DFT results

| Compound | Space group | Method | Highest magnetic moment on any atom [μB] | net magnetization [T] | Energy by which FM order is favored over the best competing order [meV per magnetic atom] |
|---|---|---|---|---|---|
| orthorhombic Ca7Cu8NiO16 | Amm2 | r2SCAN+U | 1.68 | 0.00 | -5 |